DFT results

We ran r²SCAN on Cu2IrGa (P4/mmm) and found that its elastic modulus c11 is 282 GPa, its elastic modulus c12 is 188 GPa, its elastic modulus c13 is 151 GPa, its elastic modulus c33 is 274 GPa, its elastic modulus c44 is 105 GPa and its elastic modulus c66 is 111 GPa. When defect chalcopyrite HgGa2Te4 (I-4) is calculated with r2SCAN+rVV10 and r2SCAN, the largest longitudinal component of the piezoelectric stress tensor in any direction is 0.18 C/m2, the longitudinal piezoelectric d constant maximised over direction is 3.5 pC/N, the highest shear-mode piezoelectric charge coefficient is 6.4 pC/N, the magnitude of the piezoelectric charge constant under hydrostatic pressure is 0.0 pC/N, the maximum longitudinal piezoelectric voltage coefficient is 28.6 mV m/N and the largest electromechanical coupling k_t² is 0.4 %. When amorphous SiO2/largely crystalline HfO2 with a layer of Ca-Pr oxide containing 50% Ca and 50% Pr is calculated with r²SCAN (remark: a learned potential made the glass), the ΔV_th is -0.807 V, the additional thickness is 2.442 Å and the formation energy E_f per cation (crystalline oxide reference) is -0.527 eV. We ran r2SCAN+U on Na2CuPt2O6 (C2/m) and found that its volume is 12 Å3/atom.